Computed values

Formula & Space group & Method & Remark & Result & expt. \\
\hline
CuGeAsTe & R3m & r2SCAN+D3(BJ)-ATM & - & calculated band gap 0.0 eV & - \\
Np(BH4)3 & Fm-3c & HSE06 & - & calculated smallest direct gap 3.47 eV & - \\
Cl6CrRbZn & P312, #149 & r2SCAN+U+rVV10 shifted to the HSE06 gap & - & static refractive index n(0) 1.75; ion-clamped dielectric constant 3.05; index of refraction at 589 nm 1.78; birefringence in the long-wavelength limit 0.027; optical birefringence at 589 nm 0.032; reciprocal dispersive power 28 & - \\
Ba3Rh3In & Cmcm & r2SCAN & - & NN Rh–Rh separation 2.69 Å; distance between the nearest rhodium and indium atoms 2.72 Å; distance between the nearest barium and rhodium atoms 3.07 Å & - \\
CdCl9Cs3Cu2 & C2/m, #12 & r2SCAN+U+rVV10 & - & formation enthalpy -1.5 eV/atom & - \\
Cs3Se4U & P2/c, #13 & r2SCAN+rVV10 & - & Cs 5p electron count per atom (filled states) 6.0; occupied Cs 5p band centre relative to the VBM -8.17 eV; U 6d electron count per atom (filled states) 2.6; U 5f electron count per atom (filled states) 2.8; occupied U 5f band centre relative to the VBM -0.63 eV; Se 4p electron count per atom (filled states) 4.7 & - \\
Al6Ti7 & R-3m, #166 & r2SCAN & - & principal component of the electric field gradient at the aluminum site -2.05 ×10²¹ V/m²; EFG asymmetry parameter η at the Al site 0.09; magnitude of C_Q(Al) 7.26 MHz; frequency of the uppermost Al NQR line 2.18 MHz & - \\
Ga5PdRu4 & P4/mmm, #123 & r2SCAN & - & C_abs/V of a small sphere in water (400–700 nm) 17 μm²/μm³; C_abs/V of a small sphere in water (700–1350 nm) 9.4 μm²/μm³ & - \\
ErF5Tl2 & Immm, #71 & HSE06 & 4f levels left out & calculated band gap 4.9 eV & - \\
glassy Se0.56S0.31Ge0.13 & - & r2SCAN+rVV10 & a learned potential made the glass; its conductivities tend to be high & Cahill–Pohl κ_min at 300 K 0.24 W/(m·K); Cahill-Pohl minimum thermal conductivity at high temperature 0.24 W/(m·K); speed of sound (longitudinal) 2.04 km s⁻¹; shear-wave velocity V_S 1.03 km s⁻¹ & - \\
Zr5Fe2 & C2/c & r2SCAN & - & K_0 94 GPa & - \\
AuC2Ti4 & Cmcm, #63 & r2SCAN & - & Fermi-level DOS projected onto Ti 3d orbitals (per eV per Ti atom) 0.72; Fermi-level DOS projected onto Au 5d orbitals (per eV per Au atom) 0.15; Fermi-level DOS projected onto C 2p orbitals (per eV per C atom) 0.073 & - \\
Mo2Si6Ti & C222, #21 & PBEsol & - & formation enthalpy -0.6 eV/atom & - \\
AsClHg3S4 & P63mc, #186 & r2SCAN+D4 & - & cell parameter a 7.493 Å; lattice constant c 9.039 Å & a = 7.451, c = 9.003 Å (hexagonal) \\
Al2Au3Cu3 & Pmmm, #47 & r2SCAN & - & width of the hyperbolic region 0.00 eV; mean imaginary part of the interband dielectric function from 800 to 2500 nm 15 & - \\
Cs3Rb2KAs2 & P3m1 & r2SCAN+rVV10 & - & E_hull 21 meV atom⁻¹; cohesive energy per atom 1.82 eV/atom; volumetric mass density 3.62 g/cc & - \\